Calculated properties

Task: estimate the a search for hops corrected in HSE06 (with a learned potential, which alone relaxed some or all structures) result for Sr5Cr2O7 [Immm] (ion: Cu, by: interstitial, directions: 1) (remark: here with no correction for the supercell's size).
Answer: HSE06 diffusion barrier for interstitial copper along the most favourable path 0.58 eV